Task: estimate the PET-MAD, on structures that it relaxed and DFT didn't result for the HfTaC2 (10-14) surface in R-3m (remark: on (10−14), with the saddle 0.34 eV below the gas).
Answer: activation energy for dissociative chemisorption of H2O(g) (ML potential energies and geometries) 0.00 eV